SiScTiOxNy glass (Si:Sc:Ti = 63:27:10, O:N = 81:19) / r2SCAN meta-GGA (remark: a learned potential made the glass) / formation energy per atom (ΔE_f): -2.728 eV per atom